Computed values

| Formula | Symmetry | Case | Functional | Result |
|---|---|---|---|---|
| MgV₂O₅ | Cmcm | neutral vacant Mg site, Mg-rich | r2SCAN+U | change of net moment 2 μB |
| CaLa2Ru6P6 | Immm | - | r2SCAN | elastic constant (C11) 290 GPa; elastic constant (C12) 63.5 GPa; elastic constant (C13) 112 GPa; elastic constant (C22) 94.4 GPa; elastic constant (C23) 63.6 GPa; elastic constant (C33) 289 GPa |
| K₂SrBeI₄Br₂ | C2/c | - | r2SCAN | volume 42 Å³ per atom |
| ordered In₀.₇₅Al₀.₂₅P₀.₃₇₅As₀.₆₂₅ | R3m | - | r2SCAN | lattice constant a 4.185 Å; lattice constant c 82.24 Å; density 4.834 g/cm³; mean distance to the nearest neighbour 2.530 Å |